DFT results

| Formula | Symmetry | System | Functional | Remark | Result |
|---|---|---|---|---|---|
| Mn3ZnC | Pm-3m, #221 | - | r²SCAN | - | V/N 12.5 Å³/atom |
| SrRh4P3 | P4/mmm, #123 | - | r²SCAN | metallic, and in good metals electrons carry most of the heat | electronic thermal conductivity from the Wiedemann–Franz law at 300 K 35 W/m·K; K/μ 1.93; speed of sound (longitudinal) 5.32 km/s; transverse wave speed cT 2.94 km/s; mean sound velocity vm 3.28 km/s; ΘD 382 K; minimum lattice thermal conductivity κ_min 0.96 W/m·K |
| MoSeCl | F-43m | - | r²SCAN | - | shear modulus G 39 GPa; Young modulus 97 GPa |
| MnPS | P2_1/c, #14 | - | r²SCAN | - | elastic constant C46 -10.5 GPa |
| BeCl2 | P-4m2, #115 | - | r2SCAN+rVV10 | - | shear modulus G 17 GPa; Young modulus 42 GPa |
| Pd5AlSn | P4/mmm, #123 | - | r²SCAN | - | Bader volume averaged over Pd sites 18.1 Å^3; Bader volume averaged over Al sites 7.3 Å^3; Bader volume averaged over Sn sites 17.6 Å^3 |
| In12Ga4Ir2O15 | Pnn2, #34 | oxygen vacancy defect, Wyckoff position 4c at (0.2, 0.56, 0.23), growth conditions giving the defect its lowest formation energy | r2SCAN with HSE06 band edges | By its imaginary polar vibration the perfect crystal would distort at 0 K, and these numbers are for the undistorted form | formation energy for EF in the middle of the band gap 0.42 eV |
| TiO2(B) | - | silicon atom occupying a titanium lattice site, 4i, frac. coords. 0.19 0 0.78, growth conditions minimizing the defect's E_form | r2SCAN with HSE06 band edges | - | formation energy in the +3 charge state with the Fermi level at the valence band maximum -1.92 eV |
| Sc3Mg7 | C2/m, #12 | - | r²SCAN | - | reflectance at 450 nm 60 %; reflectance at 550 nm 60 %; reflectance at 633 nm 62 %; reflectance at 650 nm 62 % |
| PbGeSi2O8 | Immm, #71 | - | WC | - | V/N 9.9 Å³/atom |
| FeIrGa | Pnma | - | r2SCAN+rVV10 | - | ΔEf -0.29 eV atom⁻¹ |
| Ta2V3C2N3 | P-6m2 | - | vdW-DF-cx | - | ΔEf -0.87 eV atom⁻¹ |
| MgVO(PO4) | P-1, #2 | - | r2SCAN+U | - | nearest-neighbour bond length d(P–O) 1.53 Å; nearest-neighbour bond length d(V–O) 1.88 Å; nearest-neighbour bond length d(Mg–O) 1.92 Å |
| CdGaSbTe | R3m, #160 | - | rev-vdW-DF2 | - | calculated Eg 0.00 eV |
| ordered Cs0.5Rb1.5Se | Pmc2_1, #26 | - | HSE | - | calculated Eg 2.82 eV |
| K2ScTlI6 | R3, #146 | - | PET-OMAD-S (machine-learned potential) | - | ΔEf -1.33 eV atom⁻¹ |